According to r²SCAN+rVV10, tetragonal Cu3Y4Sb8 in I-42m (without spin polarization) has a mean atomic volume of 24 Å³/atom.